## triclinic Ti15Sn4WO40 (space group P1)
r2SCANh results
unit cell volume (Z = 1): 645.6 Å³
volume per atom: 10.76 Å³

## monoclinic AgAl5 (space group P2/m)
MACE-MPA-0 (machine-learned potential) results
cell volume (6 atoms): 99.60 Å³

## monoclinic Na3Sr2TaO6 (space group C2/m)
HSE06 hybrid DFT results
unit-cell volume (24 atoms): 344.4 Å³

## tetragonal CuMg4O5 (space group I4/mmm)
r2SCAN meta-GGA results
conventional cell volume: 185.8 Å³
number of formula units Z: 2
volume per atom: 9.290 Å³

## hexagonal Pt2GeSi2 (space group P63/mmc)
r2SCAN+SOC results
cell volume V (10 atoms): 163.9 Å³
volume per atom: 16.39 Å³

## monoclinic RbSb2F7 (space group P21/c)
r2SCAN+rVV10 results
unit cell volume: 680.4 Å³
number of atoms in the cell: 40

## HfZrTi2O8 (space group I-4m2)
RPBE+U results
volume of the unit cell (24 atoms): 308.8 Å³

## monoclinic Sn4AsSbBr2 (space group P2/m)
DFT (PBEsol) results
volume of the unit cell: 232.1 Å³
number of formula units Z: 1

## HfZrVTeSe5 (space group P1)
rVV10 results
cell volume: 227.1 Å³
number of formula units Z: 1

## trigonal K4Se3S (space group P3m1)
r2SCAN meta-GGA results
cell volume V: 264.5 Å³
number of atoms in the cell: 8

## tetragonal PbSnGeCl6 (space group P42nm)
r2SCAN+rVV10 results
unit cell volume (Z = 2): 538.0 Å³

## monoclinic MnCdV2O7 (space group C2)
MACE-MPA-0 (machine-learned potential) results
conventional cell volume: 312.9 Å³
number of atoms in the cell: 22